At the r2SCAN and r2SCAN+rVV10 level, gamma-GaSe [R3m] (remark: signs depend on the cell's orientation) shows an ionic part of the EO coefficient r22 of 0.09 pm/V, an ionic part of the EO coefficient r33 of 0.11 pm/V, an ionic part of the EO coefficient r51 of 0.04 pm/V and an ionic part of the EO coefficient r13 of 0.03 pm/V.
According to DFT (r2SCAN), hexagonal NaPO3NH3 [P63] (remark: signs depend on the cell's orientation) has an ionic part of the EO coefficient r51 of 1.54 pm/V, an ionic part of the EO coefficient r13 of 1.10 pm/V, an ionic part of the EO coefficient r33 of 0.52 pm/V and an ionic part of the EO coefficient r41 of -0.01 pm/V.
According to r2SCAN and r2SCAN+rVV10, tetragonal ordered AgGa0.5Al0.5Te2 [I-4] (remark: signs depend on the cell's orientation) has an ionic part of the EO coefficient r41 of -0.66 pm/V, an ionic part of the EO coefficient r63 of -0.31 pm/V, an ionic part of the EO coefficient r13 of -0.05 pm/V and an ionic part of the EO coefficient r51 of -0.11 pm/V.
At the DFT (r2SCAN) level, stannite Cu2ZnGeS4 [I-42m] (remark: signs depend on the cell's orientation) shows an ionic part of the EO coefficient r41 of 0.73 pm/V and an ionic part of the EO coefficient r63 of 0.03 pm/V.
According to DFT (r2SCAN), rhombohedral SrBiO3 [R3] (remark: signs depend on the cell's orientation) has an ionic part of the EO coefficient r41 of 3.47 pm/V, an ionic part of the EO coefficient r33 of 1.43 pm/V, an ionic part of the EO coefficient r51 of -2.19 pm/V, an ionic part of the EO coefficient r22 of 2.28 pm/V, an ionic part of the EO coefficient r11 of -0.88 pm/V and an ionic part of the EO coefficient r13 of -0.87 pm/V.
At the DFT (r2SCAN) level, rhombohedral Zn3InAlO6 [R3m] (remark: signs depend on the cell's orientation) shows an ionic part of the EO coefficient r33 of 0.19 pm/V, an ionic part of the EO coefficient r22 of -0.24 pm/V, an ionic part of the EO coefficient r13 of 0.06 pm/V and an ionic part of the EO coefficient r51 of 0.03 pm/V.
According to DFT (r2SCAN), half-Heusler TaRuSb (remark: signs depend on the cell's orientation) has an ionic part of the EO coefficient r41 of -1.03 pm/V.
At the DFT (r2SCAN) level, tetragonal Nb2Co2AlSb [I-42d] (remark: signs depend on the cell's orientation) shows an ionic part of the EO coefficient r63 of 0.79 pm/V and an ionic part of the EO coefficient r41 of 0.74 pm/V.
According to r2SCAN and r2SCAN+rVV10, tetragonal TbAgTe2 [P-421m] (remark: signs depend on the cell's orientation) has an ionic part of the EO coefficient r41 of 1.03 pm/V and an ionic part of the EO coefficient r63 of 0.23 pm/V.
At the DFT (r2SCAN) level, tetragonal ordered Hf0.5Zr0.5GeO4 [I-4m2] (remark: signs depend on the cell's orientation) shows an ionic part of the EO coefficient r51 of 0.21 pm/V and an ionic part of the EO coefficient r13 of -0.21 pm/V.